Task: estimate the r2SCAN with HSE06 band edges result for interstitial sulfur in cubic spinel zinc thioaluminate (at the defect's most favorable μ limit).
Answer: ΔH_f (E_F = E_VBM + E_g/2) 2.65 eV

Q: What does r2SCAN with spin–orbit coupling give for electrons in alpha-BiB3O6 [C2]?
A: The maximum power factor per unit relaxation time (PF/τ) at room temperature is 4.1 ×10¹⁰ W/(m K² s), the maximum power factor per unit relaxation time (PF/τ) at 600 K is 10 ×10¹⁰ W/(m K² s) and the maximum power factor per unit relaxation time (PF/τ) at 900 K is 15 ×10¹⁰ W/(m K² s).

Q: What does r²SCAN give for Zr3GaCN [P-3m1, no. 164]?
A: The modulus of rigidity (G) is 109 GPa, the E-modulus is 268 GPa, the ν is 0.23, the crystal density is 6.71 g cm⁻³, the bulk modulus is 166 GPa and the universal anisotropic index is 0.05.

Q: What does r²SCAN give for Ra2LaBiO6 [R-3, no. 148]?
A: The mean atomic volume is 17.6 Å³/atom.

Q: What does r2SCAN with HSE06 band edges give for a vacancy on the silicon sublattice in zinc silicate phase II (at the defect's most favorable μ limit)?
A: The E_form at the VBM (q = +2) is 3.43 eV, the E_form at the VBM (q = +1) is 4.84 eV, the E_form at the VBM (q = 0) is 6.99 eV and the E_form at the VBM (q = -1) is 9.61 eV.

Q: What does r²SCAN give for Pt5CuP [P4/mmm, no. 123]?
A: The mean atomic volume is 14.9 Å³/atom.

Task: estimate the r2SCAN+rVV10 result for Cs2Rb2BeSb2 [R-3m, no. 166].
Answer: m_e* 0.30 m_e

Q: What does HSE06 give for Pb2AcPaS6 [R3, no. 146]?
A: The computed E_gap is 2.69 eV.

Q: What does r²SCAN give for Ti9O2N4 [P-3c1, no. 165]?
A: The unscreened Drude plasma energy is 2.81 eV, the lowest principal unscreened plasma frequency is 2.71 eV, the first (lowest) plasmon energy is 13.74 eV, the solar absorptance of an opaque sample is 46 %, the daylight transmittance of a 10 nm film is 26 % and the spectral extent of optical hyperbolicity is 0.00 eV.

Q: What does r²SCAN give for CdP4 [P21/c] (at 300 K)?
A: The 100 × F_cubic/F_harmonic at classical thermal displacements is 17, the percentage of the inverse lifetime of heat-carrying phonons due to four-phonon collisions is 24 and the percentage contribution of tunneling to thermal conductivity is 11.

Q: What does HSE06 give for a neutral vacancy on the oxygen sublattice (site 5 of 5) in iron pyroborate [P-1, no. 2] (pure-element reservoirs, 36-atom supercell) (remark: doubtful: it includes the strain energy of another functional's geometry)?
A: The ΔE_f is 5.28 eV.

Task: estimate the r²SCAN result for MgCoB4 [Cmmm].
Answer: heat of formation -0.24 eV atom⁻¹

Task: estimate the r2SCAN+rVV10 result for a cubic HfPdSn(110)/tetragonal iron trigallide (101) stack.
Answer: work of separation 2.99 J/m² and shortest interatomic distance across the interface 2.37 Å

Q: What does HSEsol give for Sr7Ga16PoTe16Se16 [P1, no. 1]?
A: The net magnetization is 0.00 Bohr magnetons per atom.

Task: estimate the r²SCAN result for TaV2Pt [Ama2, no. 40].
Answer: stiffness matrix element C11 426 GPa, stiffness matrix element C12 114 GPa, stiffness matrix element C13 111 GPa, stiffness matrix element C22 356 GPa, stiffness matrix element C23 184 GPa and stiffness matrix element C33 366 GPa

Task: estimate the r²SCAN result for Mg3Ni2IrIn3 [P-62m, no. 189].
Answer: absorption cross section per unit volume of a small sphere in water from 400 to 700 nm 16 μm²/μm³ and absorption cross section per unit volume of a small sphere in water from 700 to 1350 nm 4.9 μm²/μm³

Task: estimate the r²SCAN result for MgIn2TiO6 [R3, no. 146].
Answer: conduction-band density-of-states effective mass 0.49 m_e, effective density of states in the conduction band at room temperature 8.6e+18 cm⁻³, CB1–CB2 separation 0.39 eV, hole effective mass m_h* 4.4 m_e, m*_DOS,h 6.4 m_e and VB effective density of states at room temperature 4.1e+20 cm⁻³

Task: estimate the r²SCAN result for hafnium disulfide [Fd-3m, no. 227].
Answer: heat of formation -1.79 eV atom⁻¹

Task: estimate the HSE06 result for Cu2CdSnTe2Se2 [C2, no. 5].
Answer: computed lowest direct bandgap 0.69 eV and computed band gap with SOC 0.55 eV

Q: What does r²SCAN give for WCrIr6 [P4/mmm]?
A: The mean atomic volume is 14.2 Å³/atom.

Task: estimate the r2SCAN with spin–orbit coupling result for Ag3SnF7 [Cm].
Answer: VB spin splitting 61 meV and conduction-band spin splitting 0.00 meV

Q: What does r2SCAN+D3(BJ) give for Si4TeS7 [P1]?
A: The incompressibility is 15 GPa.

Q: What does r²SCAN give for ZnSnP2O7 [P-1, no. 2]?
A: The modulus of rigidity (G) is 19.2 GPa, the E-modulus is 47.8 GPa, the ν is 0.24, the crystal density is 3.87 g cm⁻³, the bulk modulus is 19.4 GPa and the universal anisotropic index is 8.0.

Task: estimate the r²SCAN result for scheelite lanthanum niobate.
Answer: mean force-constant self-term for La 187 N/m, mean force-constant self-term for Nb 649 N/m and mean force-constant self-term for O 202 N/m